Calculated properties

Calculations on TiV2C3 (space group C2/m, no. 12) with anisotropic Eliashberg theory in r2SCAN yield a r2SCAN superconducting critical temperature from the anisotropic Eliashberg equations of 10.1 K.